Calculated properties

crystal; space group; method; lattice thermal conductivity along the most conductive direction at 300 K (BTE, r2SCAN) [W/mK]
monoclinic Bi4CaO9; No. 13; r2SCAN; 1.86